DFT results

Ag6Te2Se (C2/m)
functional: r2SCAN with spin–orbit coupling
remark: The undoped crystal's own electrons and holes change the coefficient by 10 μV/K or more up to 10¹⁹ per cm³ at 300 K, up to 10²⁰ at 600 K and up to 10²⁰ at 900 K, and the second set's often at heavier doping and lower temperature too. Those values, of which some even have their sign reversed, hang on the gap, and on giving electrons and holes the same relaxation time. r2SCAN usually makes a gap too narrow. HSE06 gives these bands a gap of 0.07 eV
σ3/τ (undoped, 300 K): 0.28 ×10¹⁸ per Ω m s
σ3/τ (undoped, 600 K): 1.1 ×10¹⁸ per Ω m s
σ3/τ (undoped, 900 K): 2.4 ×10¹⁸ per Ω m s

Mg2NbNi3Sb3 (Cc)
functional: r2SCAN
energy spacing of the two uppermost valence bands: 0.00 eV